First-principles data

Compound  Space group  Case  Functional  Result
trigonal Ta2WCN2  P3m1  -  r²SCAN+rVV10  density of states within about 0.4 eV of the Fermi energy 0.101 states/eV per atom
ZrZn5  P2/m  -  HSE06  density of states within about 0.4 eV of the Fermi energy 0.323 states/eV per atom
orthorhombic Zr2VWCo2Si4  C222  -  PBEsol  density of states within about 0.4 eV of the Fermi energy 0.890 states/eV per atom; spin polarization around the Fermi energy -6.84 %; polycrystalline shear modulus in the Voigt-Reuss-Hill approximation 54.42 GPa; Young's modulus (Voigt–Reuss–Hill average) 148.5 GPa; Γ-point frequency of the computational cell's topmost phonon branch 513.4 cm-1; largest local spin magnetic moment μ_spin 0.846 μB
tetragonal nickel aluminate  I4_1/amd  Hf on the Al site, site fraction 1/8  N12  density of states within about 0.4 eV of the Fermi energy 0.327 states/eV per atom; spin polarization around the Fermi energy -99.32 %; total spin magnetic moment of the cell 7 μB; largest local spin magnetic moment μ_spin 1.434 μB